At the r2SCAN with HSE06 band edges level, the O self-interstitial (O_i) in LaTa3O9 in Pnma (growth conditions giving the lowest defect formation energy) shows an E_f(q = +2, E_F = E_VBM) of 1.12 eV, an E_f(q = +1, E_F = E_VBM) of 1.12 eV, an E_f(q = 0, E_F = E_VBM) of 2.23 eV, an E_f(q = -1, E_F = E_VBM) of 4.42 eV and an E_f(q = -2, E_F = E_VBM) of 5.35 eV.
At the r2SCAN with HSE06 band edges level, a Zn-on-Se antisite (Zn_Se) in ZnBeSe2 in I-42d (growth conditions giving the lowest defect formation energy) shows an E_f(q = +2, E_F = E_VBM) of 0.08 eV, an E_f(q = +1, E_F = E_VBM) of 1.49 eV, an E_f(q = 0, E_F = E_VBM) of 3.30 eV, an E_f(q = -1, E_F = E_VBM) of 5.74 eV, an E_f(q = -2, E_F = E_VBM) of 8.93 eV and an E_f(q = -3, E_F = E_VBM) of 12.62 eV.
According to r2SCAN with HSE06 band edges, substitutional La on the Sr site (La_Sr) in SrCrO4 in I4_1/a (growth conditions giving the lowest defect formation energy) (remark: further charges may be stable) has an E_f(q = +1, E_F = E_VBM) of -2.83 eV and an E_f(q = 0, E_F = E_VBM) of -0.04 eV.
At the r2SCAN with HSE06 band edges level, the Sc self-interstitial (Sc_i) in Sc2Se2S in C2/m (growth conditions giving the lowest defect formation energy) (remark: further charges may be stable) shows an E_f(q = +3, E_F = E_VBM) of -3.25 eV and an E_f(q = +2, E_F = E_VBM) of -1.85 eV.
At the r2SCAN with HSE06 band edges level, substitutional Li on the Zn site (Li_Zn) in Cu2ZnSnS4 in Pmn2_1 (growth conditions giving the lowest defect formation energy) shows an E_f(q = 0, E_F = E_VBM) of 0.73 eV and an E_f(q = -1, E_F = E_VBM) of 0.80 eV.
According to r2SCAN with HSE06 band edges, substitutional F on the Se site (F_Se) in sphalerite ZnSe (growth conditions giving the lowest defect formation energy) has an E_f(q = +1, E_F = E_VBM) of -0.13 eV and an E_f(q = -1, E_F = E_VBM) of 3.80 eV.
According to r2SCAN with HSE06 band edges, a Ta-on-Al antisite (Ta_Al) in AlTaO4 in C2/m (growth conditions giving the lowest defect formation energy) has an E_f(q = +2, E_F = E_VBM) of -7.16 eV, an E_f(q = +1, E_F = E_VBM) of -2.85 eV, an E_f(q = -1, E_F = E_VBM) of 6.93 eV and an E_f(q = -2, E_F = E_VBM) of 12.99 eV.
According to r2SCAN with HSE06 band edges, Zn vacancy in MgZn2N2 in P-3m1 (in equilibrium with the phases into which the crystal would decompose) has an E_f(q = +4, E_F = E_VBM) of 1.13 eV, an E_f(q = +2, E_F = E_VBM) of 1.94 eV and an E_f(q = -2, E_F = E_VBM) of 2.87 eV.
At the r2SCAN with HSE06 band edges level, Gd on Ag's site in AgCuAl2Se4 in I-42m (in the growth that favours it most) shows an E_f(q = +1, E_F = E_VBM) of 2.03 eV, an E_f(q = 0, E_F = E_VBM) of 2.98 eV and an E_f(q = -1, E_F = E_VBM) of 5.26 eV.
According to r2SCAN with HSE06 band edges, substitutional Ce on the Ca site (Ce_Ca) in ordered Ba0.5Ca0.5O in Pnma (growth conditions giving the lowest defect formation energy) (remark: further charges may be stable) has an E_f(q = +2, E_F = E_VBM) of -5.81 eV and an E_f(q = +1, E_F = E_VBM) of -3.38 eV.
According to r2SCAN with HSE06 band edges, Sb vacancy in FeSbS in P21/c (in the growth that favours it most) (remark: further charges may be stable) has an E_f(q = +2, E_F = E_VBM) of 0.85 eV, an E_f(q = 0, E_F = E_VBM) of 1.90 eV, an E_f(q = -1, E_F = E_VBM) of 2.55 eV, an E_f(q = -2, E_F = E_VBM) of 3.43 eV and an E_f(q = -3, E_F = E_VBM) of 4.75 eV.
At the r2SCAN+rVV10 with HSE06 band edges level, interstitial H in Ba3Sb2O in Pbam (in the growth that favours it most) shows an E_f(q = -1, E_F = E_VBM) of 1.51 eV.
According to r2SCAN with HSE06 band edges, substitutional Mg on the Er site (Mg_Er) in Er3CuSnS7 in P6_3 (growth conditions giving the lowest defect formation energy) (remark: further charges may be stable) has an E_f(q = +1, E_F = E_VBM) of 1.60 eV, an E_f(q = 0, E_F = E_VBM) of 1.51 eV and an E_f(q = -1, E_F = E_VBM) of 2.16 eV.
At the r2SCAN+rVV10 with HSE06 band edges level, the Cd self-interstitial (Cd_i) in ordered Mg0.5Cd0.5Te in P3m1 (growth conditions giving the lowest defect formation energy) (remark: further charges may be stable) shows an E_f(q = +2, E_F = E_VBM) of -0.63 eV, an E_f(q = +1, E_F = E_VBM) of 0.30 eV and an E_f(q = 0, E_F = E_VBM) of 1.58 eV.
At the r2SCAN with HSE06 band edges level, substitutional Cl on the O site (Cl_O) in LiScO2 in I4_1/amd (growth conditions giving the lowest defect formation energy) (remark: further charges may be stable) shows an E_f(q = +1, E_F = E_VBM) of -2.29 eV and an E_f(q = 0, E_F = E_VBM) of 2.91 eV.
At the r2SCAN with HSE06 band edges level, a Zn-on-Si antisite (Zn_Si) in wurtzite-kesterite Cu2ZnSiS4 (growth conditions giving the lowest defect formation energy) (remark: further charges may be stable) shows an E_f(q = -2, E_F = E_VBM) of 3.72 eV.